Calculated properties

At the r2SCAN+U level, MgCoF6 (R-3) shows a unit cell volume (hexagonal axes, 24 atoms) of 268.6 Å³.

According to rev-vdW-DF2, rhombohedral CrCl3 (R-3) has a volume of the unit cell (hexagonal axes) of 523.9 Å³ and a number of atoms in the cell of 24.

According to r2SCAN+rVV10, MgBeS2 (Pmn21) has a cell volume of 259.0 Å³ and a number of atoms in the cell of 16.

At the GAM level, In2BiSb (P-4m2) shows a conventional cell volume (4 atoms) of 164.5 Å³.

According to PET-OMat-S (machine-learned potential), Pb$_2$SSe (Pmmm) has a conventional cell volume of 457.0 Å³, a number of formula units Z of 4 and a volume per atom of 28.57 Å³.

According to HSE06 hybrid DFT, ZnAg$_2$MgBa (Imm2) has a cell volume of 254.5 Å³ and a number of atoms in the cell of 10.

At the DFT-LDA level, AlIn$_3$Sb$_3$As (Cm) shows a conventional cell volume (16 atoms) of 490.5 Å³.

According to DFT (PBEsol), CsTl3Cd2Ti2O8 (P-4) has a cell volume (Z = 1) of 290.8 Å³ and a volume per atom of 18.18 Å³.

At the r2SCAN meta-GGA level, Cr5CoRh6 (Immm) shows a conventional cell volume (Z = 2) of 320.2 Å³.

At the HSE06 hybrid DFT level, Rb2Cs2Zn4AsP3 (Cm) shows a unit cell volume of 678.4 Å³ and a number of atoms in the cell of 24.

According to DFT-LDA, Zn$_3$Nb$_4$ (P6/mmm) has a volume of the unit cell of 107.1 Å³ and a number of formula units Z of 1.

At the r2SCAN meta-GGA level, hexagonal MoP shows a unit cell volume (Z = 1) of 28.83 Å³.

According to PBE+D3(BJ), SnS2 (Pa-3) has a unit cell volume (12 atoms) of 251.7 Å³ and a volume per atom of 20.98 Å³.

According to DFT (PBEsol), AlNiCoTi (P4$_2$/mmc) has a volume of the unit cell (8 atoms) of 97.41 Å³.

At the r2SCAN meta-GGA level, D022 TaPd$_3$ (I4/mmm) shows a conventional cell volume of 121.4 Å³, a number of formula units Z of 2 and a volume per atom of 15.18 Å³.

At the PET-OMat-S+D3(BJ) (machine-learned potential) level, Ag3WO3F3 (R3) shows a conventional cell volume (hexagonal axes) of 433.5 Å³ and a number of formula units Z of 3.

According to r2SCAN+rVV10, In3SnI5 (C2/c) has a volume of the unit cell of 2689 Å³, a number of atoms in the cell of 72 and a volume per atom of 37.35 Å³.

At the PET-MAD-S 1.6 (machine-learned potential) level, InCuSe$_2$ (P3m1) shows a unit cell volume of 98.20 Å³ and a number of atoms in the cell of 4.

At the DFT-LDA level, CdI$_2$Cl (C2) shows a conventional cell volume (Z = 4) of 569.9 Å³.

At the SCAN level, Nb$_2$CuTl$_3$Se$_{12}$ (P2$_1$/c) shows a unit cell volume of 1965 Å³, a number of atoms in the cell of 72 and a volume per atom of 27.29 Å³.

At the DFT (PBEsol) level, Ni$_2$PtPd (R$\bar{3}$m) shows a unit-cell volume (hexagonal axes, Z = 3) of 154.4 Å³.

At the DFT (PBEsol) level, β-Sn$_3$N$_4$ shows a unit cell volume of 232.1 Å³, a number of formula units Z of 2 and a volume per atom of 16.58 Å³.

At the r2SCAN+rVV10 level, Au$_3$SeF (P6$_3$/mmc) shows a unit cell volume of 195.1 Å³, a number of formula units Z of 2 and a volume per atom of 19.51 Å³.

According to DFT (PBE), MoTiN$_2$ (P$\bar{3}$m1) has a cell volume V (Z = 1) of 39.58 Å³ and a volume per atom of 9.895 Å³.